First-principles data

Formula, Symmetry, Theory, Unit cell volume [Å³], Number of formula units Z
Li₂₄Nb₇WO₂₈, P1, r2SCAN, 588.0, 1